DFT results

r2SCAN+rVV10 shifted to the HSE06 gap run on RbCrP2Se4S3 (#5) finished: calculated offset of the absorption onset above the band gap = 0.02 eV, direct absorption onset at α = 10 μm⁻¹ = 2.98 eV, optical absorption coefficient for vertical transitions at a wavelength of 589 nm = 0.00 per μm, ideal solar conversion efficiency of a 0.5 micron thick PV cell without phonon-assisted absorption = 8.5 %